With DFT (r2SCAN), we obtain for Ge1 N1 Ru2 Sr1 (Cmcm) an energy above the convex hull of 0.0 meV atom⁻¹, an atomization energy per atom of 5.11 eV atom⁻¹, an electronic density of states at the Fermi level N(EF) of 0.53 per eV per atom, a γ_bare of 6.30 mJ/(mol K²) and a density ρ of 7.70 g/cm3.
Calculations on ordered Sr0.5Ca0.5Pd2In (P-6m2) with DFT (r2SCAN) yield an energy above the convex hull of 21 meV atom⁻¹, an atomization energy per atom of 3.84 eV atom⁻¹, an electronic density of states at the Fermi level N(EF) of 0.40 per eV per atom, a γ_bare of 3.76 mJ/(mol K²) and a density ρ of 7.36 g/cm3.
Calculations on Au1 Ba2 Zn1 (Amm2) with DFT (r2SCAN) yield an energy above the convex hull of 18 meV atom⁻¹, an atomization energy per atom of 2.72 eV atom⁻¹, an electronic density of states at the Fermi level N(EF) of 0.82 per eV per atom, a γ_bare of 7.72 mJ/(mol K²), a density ρ of 6.45 g/cm3 and a formation energy per atom including spin-orbit coupling of -0.484 eV atom⁻¹.
With DFT (r2SCAN), we obtain for Co1 Fe2 Ga1 N1 (P4/mmm) an energy above the convex hull of 282 meV atom⁻¹, an atomization energy per atom of 4.42 eV atom⁻¹, an electronic density of states at the Fermi level N(EF) of 0.56 per eV per atom, a γ_bare of 6.55 mJ/(mol K²) and a density ρ of 7.85 g/cm3.
Calculations on Y2Ir2ZnAl (Ibam) with DFT (r2SCAN) yield an energy above the convex hull of 45 meV atom⁻¹, an atomization energy per atom of 5.43 eV atom⁻¹, an electronic density of states at the Fermi level N(EF) of 0.55 per eV per atom, a γ_bare of 7.80 mJ/(mol K²), a density ρ of 9.38 g/cm3 and a formation energy per atom including spin-orbit coupling of -0.822 eV atom⁻¹.
Calculations on B1 Pd6 Si1 Sr2 (R-3m) with DFT (r2SCAN) yield an energy above the convex hull of 26 meV atom⁻¹, an atomization energy per atom of 4.56 eV atom⁻¹, an electronic density of states at the Fermi level N(EF) of 0.37 per eV per atom, a γ_bare of 8.6 mJ/(mol K²) and a density ρ of 7.82 g/cm3.
Calculations on Fe1 Ni2 P1 (Pnma) with DFT (r2SCAN) yield an energy above the convex hull of 55 meV atom⁻¹, an atomization energy per atom of 4.68 eV atom⁻¹, an electronic density of states at the Fermi level N(EF) of 0.41 per eV per atom, a γ_bare of 3.88 mJ/(mol K²) and a density ρ of 7.51 g/cm3.
Calculations on Fe1 Rh4 V4 (I4/mmm) with DFT (r2SCAN) yield an energy above the convex hull of 114 meV atom⁻¹, an atomization energy per atom of 5.30 eV atom⁻¹, an electronic density of states at the Fermi level N(EF) of 0.81 per eV per atom, a γ_bare of 17.10 mJ/(mol K²) and a density ρ of 9.26 g/cm3.
With DFT (r2SCAN), we obtain for Au1 Pd2 (I4/mmm) an energy above the convex hull of 23 meV atom⁻¹, an atomization energy per atom of 3.93 eV atom⁻¹, an electronic density of states at the Fermi level N(EF) of 1.20 per eV per atom, a γ_bare of 8.49 mJ/(mol K²), a density ρ of 14.39 g/cm3 and a formation energy per atom including spin-orbit coupling of -0.061 eV atom⁻¹.
With DFT (r2SCAN), we obtain for La1 Pt1 Si3 (I4mm) an energy above the convex hull of 0.0 meV atom⁻¹, an atomization energy per atom of 5.61 eV atom⁻¹, an electronic density of states at the Fermi level N(EF) of 0.25 per eV per atom, a γ_bare of 3.00 mJ/(mol K²), a density ρ of 7.56 g/cm3 and a formation energy per atom including spin-orbit coupling of -0.880 eV atom⁻¹.
With r2SCAN+rVV10, we obtain for Bi1 Mg2 Sn2 (P2_1/m) an energy above the convex hull of 143 meV atom⁻¹, an atomization energy per atom of 2.67 eV atom⁻¹, an electronic density of states at the Fermi level N(EF) of 0.39 per eV per atom, a γ_bare of 4.60 mJ/(mol K²), a density ρ of 6.27 g/cm3 and a formation energy per atom including spin-orbit coupling of -0.044 eV atom⁻¹.
Calculations on ScNbSn (P4/nmm) with DFT (r2SCAN) yield an energy above the convex hull of 24 meV atom⁻¹, an atomization energy per atom of 5.06 eV atom⁻¹, an electronic density of states at the Fermi level N(EF) of 0.60 per eV per atom, a γ_bare of 4.26 mJ/(mol K²), a density ρ of 6.55 g/cm3 and a formation energy per atom including spin-orbit coupling of -0.492 eV atom⁻¹.
With DFT (r2SCAN), we obtain for Mo1 Ta2 Ti6 (P-3) an energy above the convex hull of 78 meV atom⁻¹, an atomization energy per atom of 5.49 eV atom⁻¹, an electronic density of states at the Fermi level N(EF) of 0.96 per eV per atom, a γ_bare of 20.43 mJ/(mol K²), a density ρ of 8.02 g/cm3 and a formation energy per atom including spin-orbit coupling of 0.024 eV atom⁻¹.
Calculations on Ga2 Li1 Ru1 (Fm-3m) with DFT (r2SCAN) yield an energy above the convex hull of 50 meV atom⁻¹, an atomization energy per atom of 3.74 eV atom⁻¹, an electronic density of states at the Fermi level N(EF) of 0.39 per eV per atom, a γ_bare of 3.64 mJ/(mol K²) and a density ρ of 7.61 g/cm3.
Calculations on In2 Mg1 Y3 (Cmmm) with DFT (r2SCAN) yield an energy above the convex hull of 26 meV atom⁻¹, an atomization energy per atom of 3.64 eV atom⁻¹, an electronic density of states at the Fermi level N(EF) of 0.60 per eV per atom, a γ_bare of 8.40 mJ/(mol K²) and a density ρ of 5.40 g/cm3.
Calculations on Co1 Sc3 Sn3 (C2/m) with DFT (r2SCAN) yield an energy above the convex hull of 67 meV atom⁻¹, an atomization energy per atom of 4.33 eV atom⁻¹, an electronic density of states at the Fermi level N(EF) of 0.63 per eV per atom, a γ_bare of 10.36 mJ/(mol K²), a density ρ of 6.09 g/cm3 and a formation energy per atom including spin-orbit coupling of -0.535 eV atom⁻¹.